Compound  Space group  Case  Theory  Remark  Result
InLa$_{2}$P$_{3}$Pd$_{4}$  P$\bar{4}$m2, #115  -  r2SCAN  -  ħω_p (intraband, unscreened) 3.18 eV; minimum unscreened plasma energy over polarizations 2.34 eV; energy of the lowest-lying plasmon 14.00 eV; percentage of solar radiation absorbed by an opaque slab 50 %; luminous transmittance T$_{lum}$ for a 10 nm thin film 29 %; hyperbolic window width 0.00 eV
AsMgPSi  I2$_{1}$2$_{1}$2$_{1}$, #24  -  r2SCAN  signs depend on the cell's orientation  electro-optical coefficient r63 2.57 pm/V; electro-optical coefficient r41 2.52 pm/V; electro-optical coefficient r52 2.46 pm/V
YSbSe3  Pnma  -  r2SCAN  -  shear modulus 19 GPa; Young modulus 47 GPa
Sr2AlGeP  P21/m  -  r²SCAN+rVV10  -  bulk modulus B 39 GPa
B$_{4}$BaO$_{12}$Ti$_{3}$  C2, #5  -  r²SCAN+U  -  average volume per atom 10.9 Å^3/atom
C$_{12}$H$_{11}$Cl$_{2}$MnN$_{5}$O  Cc, #9  -  r²SCAN+rVV10  -  effective electron mass along a* 2.4 mₑ; effective mass of electrons along the crystallographic b axis 4.1 mₑ; conduction-band effective mass along c 6.3 mₑ
Mn$_{2}$NiPdPt$_{2}$Ru$_{2}$  C2/m, #12  -  r2SCAN  doubtful  N(E) within ~0.2 eV of E$_{F}$ 1.010 states/eV per atom; spin polarization around the Fermi energy 35.33 %; VRH shear modulus G 105.1 GPa; VRH Young's modulus 268.8 GPa; largest on-site spin moment 3.741 Bohr magnetons; isotropic Poisson ratio (VRH) 0.279
Na2Sc2Sb2O  I4/mmm  121Sb Mössbauer spectrum  r2SCAN  -  isomer shift (IS) at the Sb site relative to InSb 1.18 mm/s; Sb quadrupole interaction eQV_zz 0.38 mm/s; electric field gradient (EFG) V$_{zz}$ at antimony nuclei -0.87 ×10²¹ V/m²; asymmetry parameter of the electric field gradient at Sb 0.00
Au$_{6}$MnZn$_{12}$  R$\bar{3}$, #148  -  r2SCAN  -  average Bader volume of Mn 10.9 Å^3; average Bader volume of Au 20.9 Å^3; average Bader volume of Zn 13.4 Å^3
tetragonal Ga$_{2}$AsP(100) [zincblende (110)]/cubic Si(110) interface  -  -  r²SCAN+rVV10 with HSE06 band edges  -  hole barrier from Ga$_{2}$AsP into Si -0.0280 eV; electron barrier from Si into Ga$_{2}$AsP 0.616 eV
ZnSnWSe5  P-1  -  r²SCAN+rVV10  -  average volume per atom 23.8 Å^3/atom
F$_{5}$GaIn$_{2}$  C2/c, #15  -  r²SCAN+rVV10  -  shortest Ga–F distance 1.85 Å; shortest In–F distance 2.31 Å